DFT-PBEsol gives Zr$_{5}$IrIn$_{4}$ (P4/mmm, #123) a unit cell volume (Z = 1) of 204.2 Å³ and a volume per atom of 20.42 Å³.

DFT-PBE predicts that Zr6Os7Si5 (P-62m) has a unit cell volume of 295.0 Å³ and a number of atoms in the cell of 18.

DFT-PBEsol gives Ga6N2P3As (Cm) a unit cell volume of 411.8 Å³, a number of formula units Z of 2 and a volume per atom of 17.16 Å³.

DFT-PBEsol gives Ca$_{2}$SbBr (P$\bar{6}$m2, #187) a unit cell volume of 146.5 Å³ and a number of formula units Z of 1.

DFT-PBEsol predicts that AlCoO3 (Pm-3m) has a unit cell volume (5 atoms) of 47.04 Å³ and a volume per atom of 9.409 Å³.

SOGGA gives Hf$_{2}$AuAl (I4/mmm, #139) a unit cell volume of 145.0 Å³ and a number of atoms in the cell of 8.

DFT-PBEsol predicts that CaScCu$_{2}$Ga$_{2}$ (P$\bar{3}$m1, #164) has a unit cell volume of 108.2 Å³, a number of atoms in the cell of 6 and a volume per atom of 18.03 Å³.

DFT-r2SCAN predicts that LaSc$_{2}$In$_{3}$ (P4/mmm, #123) has a unit cell volume of 150.0 Å³, a number of atoms in the cell of 6 and a volume per atom of 25.00 Å³.

DFT-r2SCAN predicts that YMg$_{6}$Zr (P4/mmm, #123) has a unit cell volume (Z = 1) of 189.6 Å³ and a volume per atom of 23.70 Å³.

DFT-PBEsol gives SrCaSi (F-43m) a unit cell volume (12 atoms) of 392.5 Å³.

DFT-r2SCAN predicts that Pt$_{4}$SeS$_{3}$O$_{16}$ (Imm2, #44) has a unit cell volume of 563.7 Å³ and a number of atoms in the cell of 48.

MACE-MPA-0 (a learned potential that was trained on PBE), at its own relaxed structure and not DFT's gives A15 Cr$_{3}$Ga a unit cell volume (8 atoms) of 98.16 Å³.

DFT-r2SCAN predicts that SrWO4 (I41/amd) has a unit cell volume (24 atoms) of 408.5 Å³.

MACE-MPA-0 (machine-learned potential) gives AuCo$_{3}$In$_{4}$ (P3m1, #156) a unit cell volume (Z = 1) of 147.6 Å³ and a volume per atom of 18.46 Å³.

DFT-PBEsol predicts that PtNiSi (P4$_{2}$/mmc, #131) has a unit cell volume of 82.99 Å³ and a number of formula units Z of 2.

DFT-r2SCAN predicts that MgIn2SiN4 (P21) has a unit cell volume (32 atoms) of 414.7 Å³.